DFT-r2SCAN run on Ta2Nb2AsN3 (Pmm2) finished: first-shell N bond distance (max.) = 2.315 angstrom